First-principles data

C18H26CuN4O8S2 (space group P-1) by r2SCAN+rVV10 → total magnetic moment 1.00 μB/formula unit